r2SCAN+rVV10 gives I-43m Li3NbO4(100) on Pbca PdSe2(001) a W<sub>sep</sub> of 0.435 J/m^2, a closest atomic contact across the interface of 2.74 angstrom and an interfacial dipole shift of -0.103 eV.
r2SCAN+rVV10 gives HfTe<sub>3</sub> (001)/Mg<sub>2</sub>Sn (111) (remark: this method failed a lab check: work of separation) a W<sub>sep</sub> of 0.763 J/m^2.
r2SCAN+rVV10 gives ZrIr<sub>3</sub> (100)/TiC (100) a W<sub>sep</sub> of 3.90 J/m^2, a closest atomic contact across the interface of 2.05 angstrom and a contact potential V<sub>c</sub> of 0.50 eV.
r2SCAN+rVV10 predicts that Fm-3m NaI(100) on I4/mmm Ca4Sb2O(001) has a W<sub>sep</sub> of 0.668 J/m^2, a closest atomic contact across the interface of 3.14 angstrom and an interfacial dipole shift of -0.113 eV.
r2SCAN+rVV10 predicts that hexagonal MoS<sub>2</sub> (0001)/CaAgAs (10-10) has a W<sub>sep</sub> of 0.656 J/m^2.
r2SCAN+rVV10 gives Na (110)/CuAlSe<sub>2</sub> (101) (remark: this method failed a lab check: work of separation) a W<sub>sep</sub> of 0.835 J/m^2.
r2SCAN+rVV10 gives SrO (100)/CdCN<sub>2</sub> (01-12) a W<sub>sep</sub> of 0.582 J/m^2, a closest atomic contact across the interface of 2.29 angstrom and an interfacial dipole shift of -0.959 eV.
r2SCAN+rVV10 predicts that Ru (10-11)/ScAl<sub>3</sub>N<sub>4</sub> (010) [wurtzite (11-20)] (remark: this method failed a lab check: work of separation) has a W<sub>sep</sub> of 2.60 J/m^2.
r2SCAN+rVV10 gives Pd (100)/hexagonal Si<sub>3</sub>N<sub>4</sub> (10-10) (remark: this method failed a lab check: work of separation) a W<sub>sep</sub> of 2.68 J/m^2.
r2SCAN+rVV10 predicts that SrO<sub>2</sub> (001)/SrTiO<sub>3</sub> (100) has a W<sub>sep</sub> of 0.60 J/m^2, a closest atomic contact across the interface of 2.46 angstrom and an interfacial dipole shift of -0.45 eV.
r2SCAN+rVV10 predicts that MgAg (100)/Pd (111) has a W<sub>sep</sub> of 3.34 J/m^2, a closest atomic contact across the interface of 2.50 angstrom and a contact potential V<sub>c</sub> of -1.83 eV.
r2SCAN+rVV10 gives R-3m Sb(0001) on Fm-3m HgF2(111) (remark: this method failed a lab check: work of separation) a W<sub>sep</sub> of 0.898 J/m^2.
r2SCAN+rVV10 gives Y<sub>3</sub>Ge<sub>4</sub> (001)/hexagonal Si<sub>3</sub>N<sub>4</sub> (10-10) (remark: this method failed a lab check: work of separation) a W<sub>sep</sub> of 2.26 J/m^2.
r2SCAN+rVV10 gives Cu<sub>3</sub>TaSe<sub>4</sub> (110)/CuGaSe<sub>2</sub> (110) a W<sub>sep</sub> of 0.652 J/m^2, a closest atomic contact across the interface of 2.31 angstrom and an interfacial dipole shift of -0.188 eV.
r2SCAN+rVV10 predicts that P63mc ZnO(0001)A on P63/mmc WSe2(0001) has a W<sub>sep</sub> of 0.545 J/m^2, a closest atomic contact across the interface of 2.76 angstrom and an interfacial dipole shift of 0.547 eV.
r2SCAN+rVV10 predicts that Li<sub>2</sub>Se (110)/Zn<sub>2</sub>SnO<sub>4</sub> (001) [spinel (100)], coincidence cell 2 has a W<sub>sep</sub> of 1.19 J/m^2, a closest atomic contact across the interface of 1.79 angstrom and an interfacial dipole shift of 0.0576 eV.